{"formula": "AuGaPAs", "sg": "P3m1", "xc": "DFT-PBEsol", "unit-cell volume (4 atoms) [Å³]": 86.16, "volume per atom [Å³]": 21.54}
{"formula": "CoPt2NiSi2", "sg": "R3m", "xc": "SevenNet-0 (machine-learned potential)", "remark": "doubtful: it relaxed to a cell whose proportions differ from the given one's by over 8%", "cell volume (hexagonal axes) [Å³]": 250.2, "number of atoms in the cell": 18, "volume per atom [Å³]": 13.90}
{"formula": "Rh2B3", "sg": "P63/mmc", "xc": "r²SCAN+rVV10", "cell volume (Z = 2) [Å³]": 96.89}
{"formula": "defect chalcopyrite CdAl2S4", "sg": "I-4", "xc": "DFT-r2SCAN", "volume of the conventional unit cell (Z = 2) [Å³]": 318.4}
{"formula": "MnPS3", "sg": "P21/c", "xc": "DFT-r2SCAN", "unit-cell volume (20 atoms) [Å³]": 419.0}
{"formula": "La2Bi4O9", "sg": "C2", "xc": "r²SCANh", "conventional cell volume [Å³]": 503.7, "number of atoms in the cell": 30}
{"formula": "Ba2AlUS6", "sg": "Fm-3m", "xc": "DFT-r2SCAN", "conventional cell volume (40 atoms) [Å³]": 980.0, "volume per atom [Å³]": 24.50}
{"formula": "Sc6Rh5Sn", "sg": "Immm", "xc": "DFT-r2SCAN", "volume of the unit cell (Z = 2) [Å³]": 420.5}
{"formula": "PH3S", "sg": "P-1", "xc": "r²SCAN+D4", "volume of the unit cell [Å³]": 147.6, "number of formula units Z": 2}
{"formula": "GeSi5N8", "sg": "Pm", "xc": "DFT-r2SCAN", "unit cell volume [Å³]": 149.8, "number of formula units Z": 1}
{"formula": "MgCdHg4Se2Te4", "sg": "C2", "xc": "DFT-r2SCAN", "unit cell volume [Å³]": 752.3, "number of formula units Z": 2, "volume per atom [Å³]": 31.35}
{"formula": "CaLaIr4AsP3", "sg": "Imm2", "xc": "PET-OMat-S (machine-learned potential)", "unit cell volume [Å³]": 724.4, "number of formula units Z": 4}
{"formula": "ZnCd4Se5", "sg": "Cm", "xc": "DFT-PBE", "unit cell volume [Å³]": 570.9, "number of formula units Z": 2, "volume per atom [Å³]": 28.55}
{"formula": "Sn3HfS3Se5", "sg": "P3m1", "xc": "rev-vdW-DF2", "unit cell volume [Å³]": 297.5, "number of atoms in the cell": 12}
{"formula": "Au4Pd3", "sg": "I4/mmm", "xc": "DFT-PBEsol", "conventional cell volume [Å³]": 222.8, "number of atoms in the cell": 14}
{"formula": "Hf2Nb3Pt", "sg": "R-3m", "xc": "HSEsol", "unit cell volume (hexagonal axes, Z = 3) [Å³]": 333.3, "volume per atom [Å³]": 18.52}
{"formula": "AgF", "sg": "P63/mmc", "xc": "DFT-PBEsol", "cell volume V [Å³]": 69.90, "number of formula units Z": 2}
{"formula": "ThCr2Si2-type BaRu2As2", "sg": "I4/mmm", "xc": "rev-vdW-DF2", "cell volume V (Z = 2) [Å³]": 217.5}
{"formula": "LiCaPdH3", "sg": "P63/m", "xc": "DFT-r2SCAN", "volume of the conventional unit cell (Z = 2) [Å³]": 151.1}
{"formula": "TaNbNi4Zn2", "sg": "P4/mmm", "xc": "DFT-r2SCAN", "unit-cell volume (8 atoms) [Å³]": 103.0}
{"formula": "Zn6S3SeTe2", "sg": "P3m1", "xc": "DFT (LDA)", "volume of the unit cell [Å³]": 259.3, "number of formula units Z": 1}
{"formula": "TaPdZn2", "sg": "P4/mmm", "xc": "PET-OMat-S (machine-learned potential)", "volume of the unit cell [Å³]": 61.27, "number of formula units Z": 1}
{"formula": "Pb2Br3Cl", "sg": "C2/m", "xc": "r²SCAN+rVV10", "volume of the conventional unit cell (24 atoms) [Å³]": 800.6, "volume per atom [Å³]": 33.36}
{"formula": "Ag2BaGeTe4", "sg": "I222", "xc": "DFT-r2SCAN", "unit cell volume [Å³]": 530.6, "number of atoms in the cell": 16, "volume per atom [Å³]": 33.16}
{"formula": "ZrTiFe", "sg": "Imma", "xc": "DFT-r2SCAN", "cell volume (12 atoms) [Å³]": 202.7, "volume per atom [Å³]": 16.89}
{"formula": "cotunnite (PbCl2)", "sg": "Pnma", "xc": "DFT-PBEsol", "cell volume V (12 atoms) [Å³]": 307.2}
{"formula": "Fe6In2Sn3Pb", "sg": "Imm2", "xc": "DFT-HSE06", "remark": "not the ground state", "cell volume V [Å³]": 473.2, "number of formula units Z": 2}
{"formula": "CsCo2PuBr8", "sg": "R-3", "xc": "r²SCAN+U+rVV10", "unit cell volume (hexagonal axes, 36 atoms) [Å³]": 1171}
{"formula": "Ti4C3Sb", "sg": "R-3m", "xc": "DFT-r2SCAN", "cell volume (hexagonal axes, 24 atoms) [Å³]": 302.4, "volume per atom [Å³]": 12.60}
{"formula": "Ni2InGa2", "sg": "P-3m1", "xc": "DFT-r2SCAN", "conventional cell volume [Å³]": 148.9, "number of atoms in the cell": 10}
{"formula": "SnGe2SiO8", "sg": "Pmmm", "xc": "MACE-MPA-0+D3(BJ) (machine-learned potential)", "unit cell volume (12 atoms) [Å³]": 118.5, "volume per atom [Å³]": 9.874}
{"formula": "AlGa3O6", "sg": "Pc", "xc": "DFT-r2SCAN", "cell volume (20 atoms) [Å³]": 182.0}